Computed values

Crystal; Symmetry; Method; Result
La4Si4I3; C2/m, monoclinic; r2SCAN+rVV10; "energy above hull (E_hull) 0.0 meV per atom; cohesive energy 4.90 eV per atom; electronic DOS g(E_F) 0.27 per eV per atom; bare linear specific-heat coefficient γ_b 6.9 mJ/(mol K²); ρ 5.36 g/cm3; ΔH_f (incl. SOC) -1.208 eV per atom"
PrNi9In2; P4/mbm; DFT (r2SCAN); "energy above hull (E_hull) 0.0 meV per atom; electronic DOS g(E_F) 0.77 per eV per atom; bare linear specific-heat coefficient γ_b 21.7 mJ/(mol K²); ρ 9.07 g/cm3; net magnetisation without the 4f contribution 0.00 μB per formula unit"
intermetallic Ti4RuCu; P4/mmm, tetragonal; DFT (r2SCAN); "energy above hull (E_hull) 29 meV per atom; cohesive energy 5.14 eV per atom; electronic DOS g(E_F) 0.63 per eV per atom; bare linear specific-heat coefficient γ_b 8.88 mJ/(mol K²); ρ 6.46 g/cm3"
V5Si3N; P63/mcm, hexagonal; DFT (r2SCAN); "energy above hull (E_hull) 33 meV per atom; cohesive energy 5.46 eV per atom; electronic DOS g(E_F) 0.65 per eV per atom; bare linear specific-heat coefficient γ_b 13.68 mJ/(mol K²); ρ 5.52 g/cm3"
intermetallic Mg6InSn12; R-3, rhombohedral; DFT (r2SCAN); "energy above hull (E_hull) 205 meV per atom; cohesive energy 2.64 eV per atom; electronic DOS g(E_F) 0.46 per eV per atom; bare linear specific-heat coefficient γ_b 20.5 mJ/(mol K²); ρ 5.76 g/cm3; ΔH_f (incl. SOC) 0.083 eV per atom"
Mg5Ag4Bi; P4/mmm; DFT (r2SCAN); "energy above hull (E_hull) 60 meV per atom; cohesive energy 2.40 eV per atom; electronic DOS g(E_F) 0.28 per eV per atom; bare linear specific-heat coefficient γ_b 6.5 mJ/(mol K²); ρ 6.40 g/cm3; ΔH_f (incl. SOC) -0.168 eV per atom"
intermetallic NbRhCu; I4mm, tetragonal; DFT (r2SCAN); "energy above hull (E_hull) 52 meV per atom; cohesive energy 5.50 eV per atom; electronic DOS g(E_F) 0.80 per eV per atom; bare linear specific-heat coefficient γ_b 5.64 mJ/(mol K²); ρ 9.80 g/cm3"
cobalt niobium telluride CoNbTe5; Cmcm, orthorhombic; r2SCAN+rVV10; "energy above hull (E_hull) 29 meV per atom; cohesive energy 3.78 eV per atom; electronic DOS g(E_F) 0.41 per eV per atom; bare linear specific-heat coefficient γ_b 6.79 mJ/(mol K²); ρ 7.21 g/cm3; ΔH_f (incl. SOC) -0.306 eV per atom"
intermetallic FeNi7; Fm-3m, cubic; DFT (r2SCAN); "energy above hull (E_hull) 17 meV per atom; cohesive energy 4.71 eV per atom; electronic DOS g(E_F) 0.85 per eV per atom; bare linear specific-heat coefficient γ_b 16.08 mJ/(mol K²); ρ 9.07 g/cm3"
Y3Au4Al2; Amm2; DFT (r2SCAN); "energy above hull (E_hull) 17 meV per atom; cohesive energy 4.57 eV per atom; electronic DOS g(E_F) 0.68 per eV per atom; bare linear specific-heat coefficient γ_b 14.31 mJ/(mol K²); ρ 9.75 g/cm3; ΔH_f (incl. SOC) -0.919 eV per atom"
calcium lanthanum palladium phosphide CaLaPd5P2; P4/mmm, tetragonal; DFT (r2SCAN); "energy above hull (E_hull) 66 meV per atom; cohesive energy 4.63 eV per atom; electronic DOS g(E_F) 0.18 per eV per atom; bare linear specific-heat coefficient γ_b 3.78 mJ/(mol K²); ρ 8.23 g/cm3"
intermetallic VRhIr2; Amm2, orthorhombic; DFT (r2SCAN); "energy above hull (E_hull) 0.0 meV per atom; cohesive energy 6.61 eV per atom; electronic DOS g(E_F) 0.41 per eV per atom; bare linear specific-heat coefficient γ_b 3.84 mJ/(mol K²); ρ 16.37 g/cm3; ΔH_f (incl. SOC) -0.519 eV per atom"